Computed values

Compound  Space group  Functional  Result
Mg$_2$YSi$_2$  I4/mmm  PET-OMat-S (machine-learned potential)  volume of the unit cell 202.0 Å³; number of atoms in the cell 10
EuCdSbH  P4/nmm  DFT-r2SCAN  unit cell volume (8 atoms) 175.5 Å³
YSc$_2$Mg$_2$  I4/mmm  DFT-PBEsol  unit cell volume 245.1 Å³; number of atoms in the cell 10
Hf$_2$V$_4$CN$_5$  P3m1  DFT-r2SCAN  conventional cell volume (Z = 1) 116.7 Å³
Mg$_3$Sb$_2$O$_8$  R$\bar{3}$m  PET-OMAD-S+D3(BJ) (machine-learned potential)  unit cell volume (hexagonal axes, 39 atoms) 455.8 Å³; volume per atom 11.69 Å³
body-centered tetragonal In  -  r²SCAN0  conventional cell volume (2 atoms) 51.78 Å³; volume per atom 25.89 Å³
In$_3$AlP$_3$Sb  Cm  SevenNet-l3i5 (machine-learned potential)  conventional cell volume (16 atoms) 434.1 Å³
WMoS3Se  Cm  PBE+D3(BJ)  volume of the unit cell (12 atoms) 214.9 Å³
SrLiBiTe$_3$  P2$_1$/m  DFT-PBEsol  unit cell volume 381.9 Å³; number of atoms in the cell 12
Cd$_2$GeSe$_4$  I$\bar{4}$2m  r²SCAN+rVV10  volume of the conventional unit cell 390.9 Å³; number of formula units Z 2; volume per atom 27.92 Å³
Hf$_3$Ni$_2$Si$_2$Ge$_2$  Cm  DFT-r2SCAN  unit-cell volume 277.6 Å³; number of atoms in the cell 18
Pd$_2$InAl  P2$_1$  DFT-r2SCAN  unit cell volume 129.6 Å³; number of formula units Z 2; volume per atom 16.20 Å³